Simulation summary

At the r2SCAN level, AgZnGa2 (space group P4/mmm, no. 123) shows a field gradient Vzz (Ga) of 0.27 ×10²¹ V/m², a field gradient's asymmetry (Ga) of 0.44, a quadrupole coupling size (Ga) of 1.13 MHz and a highest NQR line (Ga) of 0.583 MHz.